According to PET-OMAD-S (machine-learned potential), ordered Cs0.25K0.75F (Pm-3m) has a vt (polycrystal) of 2.111 km/s and a Debye temperature derived from elastic moduli of 253.1 K.